{"formula": "Ta7Tl2C6", "sg": "P-3m1", "xc": "DFT (r2SCAN)", "net magnetic moment [μB per formula unit]": 0.00}
{"formula": "rutile MoO2", "sg": "P42/mnm", "xc": "DFT (LDA)", "net magnetic moment [μB per formula unit]": 1.30}
{"formula": "CuSn₂GeO₄", "sg": "Cm, No. 8", "xc": "DFT (PBEsol)", "net magnetic moment [μB per formula unit]": 0.00}
{"formula": "Cu2GaAlO4", "sg": "P-3m1", "xc": "DFT (r2SCAN)", "net magnetic moment [μB per formula unit]": 0.00}
{"formula": "Ba₄MnRe₂O₁₂", "sg": "R3̄m, No. 166", "xc": "PBE+U", "remark": "other calculations of this phase find no net moment", "net magnetic moment [μB per formula unit]": 5.00}
{"formula": "Rb2NaNbF6", "sg": "P21/c", "xc": "DFT (r2SCAN)", "remark": "the magnetic order is undecided", "net magnetic moment [μB per formula unit]": 2.0}
{"formula": "epsilon-Cu₃Sb", "xc": "DFT (PBEsol)", "net magnetic moment [μB per formula unit]": 0.00}
{"formula": "CuAu-I-type MnPt", "xc": "DFT (PBE)", "net magnetic moment [μB per formula unit]": 0.00}
{"formula": "CrPdAs", "sg": "Pnma, No. 62", "xc": "DFT (r2SCAN)", "net magnetic moment [μB per formula unit]": 3.2}
{"formula": "Ta₄Rh₅Sb₅", "sg": "I4̄, No. 82", "xc": "DFT (r2SCAN)", "net magnetic moment [μB per formula unit]": 0.00}
{"formula": "ReCr₂O₆", "sg": "P4₂/mnm, No. 136", "xc": "HISS", "net magnetic moment [μB per formula unit]": 7.00}
{"formula": "La₃Co₃Bi", "sg": "P6₃/m, No. 176", "xc": "hybrid DFT (HSE06)", "remark": "doubtful; another spin order may be lower", "net magnetic moment [μB per formula unit]": 3.31}